r²SCAN + SOC run on Dy1 Rh3 Si2 in P6/mmm, hexagonal, free carriers (electrons) (remark: The undoped crystal's own electrons and holes change the coefficient by 10 μV/K or more up to 10²¹ per cm³ at 300 K, up to 10²¹ at 600 K and up to 10²¹ at 900 K, and the second set's often at heavier doping and lower temperature too. Those values hang on the overlap, and on giving electrons and holes the same relaxation time) finished: thermoelectric power (TEP) at 600 K with doping of 1e+18 per cubic centimetre = -5 uV/K, thermoelectric power (TEP) at 600 K with doping of 1e+19 per cubic centimetre = -5 uV/K, thermoelectric power (TEP) at 600 K with doping of 1e+20 per cubic centimetre = -5 uV/K, thermoelectric power (TEP) at 600 K with doping of 1e+21 per cubic centimetre = -7 uV/K
r2SCAN run on Al2 Au3 Zr1 in P63/mmc, hexagonal finished: Zr-4d N(E_F) per eV per Zr atom = 1.29, Au-5d N(E_F) per eV per Au atom = 0.11, Al-3p N(E_F) per eV per Al atom = 0.32
r2SCAN run on Fe3 In1 Sn5 in P6/mmm, hexagonal finished: electric field gradient V_zz at Fe = -5.44 ×10²¹ V/m², EFG asymmetry (Fe) = 0.81, electric field gradient V_zz at In = -2.32 ×10²¹ V/m², EFG asymmetry (In) = 0.00, magnitude of e²qQ/h at the In site = 43.2 MHz, highest-frequency In NQR line = 7.20 MHz
r2SCAN run on In3Al3P5As in P3m1 finished: orientationally averaged effective hole mass (harmonic average) = 0.307 m_0
an optimally tuned hybrid with spin-orbit coupling run on Ba1 Cu2 Ge1 S2 Se2 in P3121, trigonal finished: calculated bandgap energy = 2.45 eV
revTPSS run on Ag1 C1 Mn1 Sc2 in P4/mmm, tetragonal finished: net spin moment = 0.00 μ_B/atom
r2SCAN run on KS in Immm finished: static dielectric constant = 4.8
r2SCAN run on La3Ni2Au4 in C2/m finished: plasma frequency = 3.69 eV, root-mean-square Fermi velocity = 4.08 ×10⁵ m/s, product of resistivity and mean free path = 15.9 ×10⁻¹⁶ Ω m², smallest principal plasma frequency = 3.41 eV, highest plasma frequency ω_p in any direction = 4.01 eV, ρ_0λ along the best axis = 13.8 ×10⁻¹⁶ Ω m²
r2SCAN run on Al1 Gd3 Mg1 S7 in P63, hexagonal finished: mean Bader atomic volume of gadolinium = 16.8 Å^3, mean Bader atomic volume of magnesium = 5.3 Å^3, mean Bader atomic volume of aluminum = 5.0 Å^3, mean Bader atomic volume of sulfur = 27.9 Å^3
r²SCAN+rVV10 run on PtTeSe/PtTeS vdW heterojunction finished: interfacial binding energy (E_b) = 15.7 meV Å⁻², interlayer distance d = 3.19 Å, interface dipole barrier = -0.202 eV
r²SCAN+rVV10 run on BeB2H6 in Ibam finished: VB1–VB2 splitting = 0.31 eV
r2SCAN run on Ag3 In1 Zr1 in Cmcm, orthorhombic finished: magnitude of e²qQ/h at the In site = 217 MHz, highest-frequency In NQR line = 36.1 MHz
r²SCAN+rVV10 with HSE06 band edges run on Cd1 Hg1 Te2 in P3m1, trigonal, Te-on-Cd antisite defect (Te_Cd) (remark: further charges may be stable) finished: (+/0) donor level above the valence band = 0.18 eV, (+/0) donor level below the conduction band = 0.44 eV
r²SCAN shifted to the HSE06 gap run on N2 O2 Sr2 U1 in I4/mmm, tetragonal finished: n_o(589 nm) = 2.74, index of refraction along c at a wavelength of 589 nm = 2.21
r2SCAN run on Co4 Cu1 Nb1 in F-43m, cubic finished: elastic tensor component C11 = 250 GPa, elastic tensor component C12 = 161 GPa, elastic tensor component C44 = 73.2 GPa
r2SCAN run on Fe2 Pt1 in Immm, orthorhombic finished: Fe-3d N(E_F) per eV per Fe atom = 0.55, Pt-5d N(E_F) per eV per Pt atom = 0.24